DFT results

With EAM (force field), we obtain for tetragonal Pt3NiTa8 (P422, no. 89) a volume of the unit cell of 206.4 Å³ and a number of formula units Z of 1. Calculations on Ba4UPu3O12 (C2/m) with r2SCAN yield a volume of the unit cell (Z = 2) of 683.2 Å³. With BLYP, we obtain for tetragonal Hf2SrBaO6 (I-42m, no. 121) a volume of the unit cell of 297.8 Å³ and a number of formula units Z of 2. With PBEsol, we obtain for orthorhombic AgNaTe (Cmme, no. 67) a volume of the unit cell (Z = 4) of 367.1 Å³. With PET-MAD-S 1.6 (machine-learned potential), we obtain for SrMgAl3 (I-4m2) a volume of the unit cell (Z = 2) of 236.0 Å³. Calculations on monoclinic GaSeF (P2_1/m, no. 11) with rVV10 yield a volume of the unit cell (6 atoms) of 126.6 Å³. With SevenNet-0 (machine-learned potential), we obtain for orthorhombic ZrZn2O4 (Imma, no. 74) a volume of the unit cell of 345.4 Å³ and a number of atoms in the cell of 28. Calculations on monoclinic Mn6VNb2 (Cm, no. 8) with r2SCAN yield a volume of the unit cell (Z = 4) of 514.4 Å³.